Simulation summary

r2SCAN+rVV10 predicts that Pb substituting for Sn (next to 6 Se) in TaSn2SSe5 (P3m1) (1 in 8) has a ΔE_sub of 1.12 eV.
DFT (r2SCAN) predicts that La on Hf's site next to Sc on Hf's site in HfZrO4 (Pc) (an ordered alloy) (remark: the host may rearrange around La_Hf–Sc_Hf(0)) has a (0/2-) defect level above the top of the valence band of 0.50 eV.
DFT (r2SCAN) gives tetragonal Sr5Ga2Sb (#140) a number of electrons outside the atoms per formula unit of 0.17.
DFT (r2SCAN) predicts that Ti(AsO4)F (C2/c) (at 600 K) has a median phonon group velocity (heat-carrying modes, minimum-κ direction) of 1.7 km/s and a median τph (heat carriers, lowest-κ direction) of 2.0 ps.
DFT (r2SCAN) predicts that trigonal La2Pd4InAl (#164) has a Drude plasma frequency of 4.71 eV, a root mean square (RMS) electron velocity on the Fermi surface of 6.19 ×10⁵ m/s, a ρ·λ of 14.5 ×10⁻¹⁶ Ω m², a lowest Drude plasma frequency of 3.24 eV, a maximum plasma energy ħω_p of 5.29 eV and a resistivity scaling figure of merit ρλ for the best axis of 11.9 ×10⁻¹⁶ Ω m².
DFT (r2SCAN) predicts that trigonal SrAlIO6 (#163) has a main component Vzz of the EFG tensor at O of 13.7 ×10²¹ V/m², an EFG asymmetry (O) of 0.22, an absolute value of eQV_zz/h at the oxygen nucleus of 8.49 MHz and a frequency of the uppermost O NQR line of 2.52 MHz.
r2SCAN+rVV10 gives ErTeI (Pmmn) a shortest Er–I distance of 3.00 angstrom and a shortest Er–Te distance of 3.02 angstrom.
HSE06 with spin–orbit coupling predicts that In0.1875Ga0.8125Sb/In0.875Al0.125As on GaSb(001) has a conduction band discontinuity ΔEc (positive if higher in In0.875Al0.125As) of -0.641 eV, a valence band discontinuity ΔEv (positive if higher in In0.1875Ga0.8125Sb) of 0.664 eV, a calculated band gap of In0.1875Ga0.8125Sb of 0.425 eV and a calculated band gap of In0.875Al0.125As of 0.448 eV.
DFT (r2SCAN) predicts that hexagonal MgPtGa (#189) has a V/N of 16.8 Å^3/atom.
DFT (r2SCAN) gives triclinic RbCuHF6 (#1) a V/N of 14.5 Å^3/atom.
DFT (r2SCAN) gives ZrAu2Al2 (P4/nmm) a DOS(EF) (with SOC) of 0.37 per eV per atom.
r2SCAN+U predicts that triclinic MgV2O4 (#2) has a calculated energy gap of 1.06 eV.
DFT (r2SCAN) gives double perovskite Gd2ZnTiO6 (300 K) a κ_lat of 3.6 W/mK, a lattice thermal conductivity without isotope scattering of 3.6 W/mK, a lattice thermal conductivity including grain-boundary scattering (100 nm grains) of 2.6 W/mK, a thermal diffusivity α (lattice only) of 1.3 mm²/s, a constant-volume volumetric heat capacity ρc_v of 2.86 MJ/(m³ K) and a heat-capacity-weighted anharmonic linewidth-to-frequency ratio in percent of 3.5.
r2SCAN+D4 predicts that NiAs-type ZrTe (P63/mmc) has an enthalpy of formation of -0.98 eV per atom.
DFT (r2SCAN) predicts that Ir-193 Moessbauer spectrometry of tetragonal Ti5Ir4Pd (#123) has a mean IS (vs. metallic Ir) of 1.35 mm/s.
DFT (r2SCAN) gives rhombohedral Ge3Si11 (#160) (+1.6% strain applied along the [1-100] axis) (remark: without LO-TO splitting) a top zone-centre optical mode of 501 cm-1.